At the r2SCAN meta-GGA level, ZrBiBaCs3Te3 (P21/c, monoclinic) shows a unit-cell volume of 1839 Å³, a number of formula units Z of 4 and a volume per atom of 51.08 Å³. According to DFT (PBEsol), Na4Mn4PAs3 (Pmm2) has a unit cell volume of 206.1 Å³ and a number of atoms in the cell of 12. According to r2SCAN meta-GGA, Zr2CoIr (Amm2) has a unit cell volume of 140.6 Å³ and a number of formula units Z of 2. At the SevenNet-0+D3(BJ) (machine-learned potential) level, PbTiSr2O6 (I4/m, tetragonal) shows a conventional cell volume (Z = 2) of 266.7 Å³. According to r2SCAN meta-GGA, AlIr2Y2Ge3 (Immm, orthorhombic) has a unit-cell volume of 607.0 Å³ and a number of atoms in the cell of 32. According to r2SCAN+rVV10, C10H6Br2O2S3 (P-1) has a unit cell volume of 614.6 Å³ and a number of formula units Z of 2. At the DFT-LDA level, CuLaCa2 (P4mm, tetragonal) shows a conventional cell volume (4 atoms) of 115.3 Å³ and a volume per atom of 28.82 Å³. At the r2SCAN+SOC level, AlMo (P4/nmm, tetragonal) shows a volume of the conventional unit cell (Z = 2) of 60.95 Å³. At the mBEEF level, Ba2Zn2SiIn (P-6m2, hexagonal) shows a volume of the conventional unit cell of 181.8 Å³, a number of atoms in the cell of 6 and a volume per atom of 30.30 Å³. At the PET-OMAD-S (machine-learned potential) level, Ta2TiZrSi2 (I4mm, tetragonal) shows a conventional cell volume of 204.7 Å³ and a number of formula units Z of 2. At the DFT-LDA level, Zn3BeTe4 (P-4m2, tetragonal) shows a conventional cell volume of 205.5 Å³, a number of formula units Z of 1 and a volume per atom of 25.68 Å³. At the r2SCAN+rVV10 level, Ta2ZrCo3Te4 (P3m1, trigonal) shows a conventional cell volume of 232.1 Å³ and a number of formula units Z of 1. According to r2SCAN+rVV10, InHgAsSe (R3m, rhombohedral) has a unit cell volume (hexagonal axes) of 342.5 Å³ and a number of formula units Z of 3. At the SevenNet-0 (machine-learned potential) level, HgCdTe2 (Pmc21, orthorhombic) shows a cell volume V of 293.8 Å³ and a number of formula units Z of 2. At the PET-OMat-S (machine-learned potential) level, Ni3PdGe4 (Pm, monoclinic) shows a volume of the unit cell (Z = 1) of 115.3 Å³. At the DFT (PBE) level, GaInPSb (Cm, monoclinic) shows a volume of the unit cell of 681.4 Å³ and a number of formula units Z of 6. According to DFT (PBEsol), BaRh2Ga5 (C2/m) has a unit cell volume (16 atoms) of 303.5 Å³. According to r2SCAN meta-GGA, ordered Cd0.5Zn0.5Te (P-4m2, tetragonal) has a unit cell volume of 254.3 Å³, a number of atoms in the cell of 8 and a volume per atom of 31.79 Å³. At the r2SCAN+D4 level, Sb2PoSe2 (R-3m, rhombohedral) shows a unit cell volume (hexagonal axes, Z = 3) of 448.8 Å³. At the DFT (PBEsol) level, AlMoO4 (Cmmm, orthorhombic) shows a unit-cell volume of 118.0 Å³, a number of formula units Z of 2 and a volume per atom of 9.836 Å³. At the DFT (PBE) level, RuTiS4 (Cmmm) shows a unit cell volume (Z = 2) of 223.9 Å³. At the rVV10 level, ReVW2S8 (Imm2, orthorhombic) shows a unit cell volume (Z = 2) of 437.5 Å³. According to SOGGA, PdNiGe (P-62m, hexagonal) has a unit cell volume of 117.7 Å³ and a number of formula units Z of 3. At the PET-OMAD-S (machine-learned potential) level, CsCl-type RhY shows a unit cell volume (2 atoms) of 38.61 Å³. At the r2SCAN meta-GGA level, C36 Fe2Sc (P63/mmc, hexagonal) shows a cell volume of 349.2 Å³, a number of atoms in the cell of 24 and a volume per atom of 14.55 Å³. According to DFT (PBEsol), SrPb2Se3 (Immm) has a unit cell volume (12 atoms) of 347.3 Å³. According to DFT-LDA, Ca6Se3O2 (C2/m) has a volume of the conventional unit cell of 473.3 Å³ and a number of atoms in the cell of 22. At the DFT (PBEsol) level, NiTa7 (Im-3m, cubic) shows a cell volume (Z = 2) of 267.9 Å³. At the DFT (PBEsol) level, Ta5C3P2 (R-3m, rhombohedral) shows a volume of the conventional unit cell (hexagonal axes) of 380.5 Å³ and a number of formula units Z of 3. At the DFT (PBE) level, cubic PbCsF3 shows a conventional cell volume (5 atoms) of 119.5 Å³ and a volume per atom of 23.90 Å³. According to CHGNet 0.3.0 (machine-learned potential), AlGa2P2As (I-4m2, tetragonal) has a unit-cell volume (Z = 2) of 260.2 Å³. According to r2SCAN+rVV10, Ga2MgGeN4 (Pmn21, orthorhombic) has a volume of the conventional unit cell of 183.5 Å³, a number of atoms in the cell of 16 and a volume per atom of 11.47 Å³.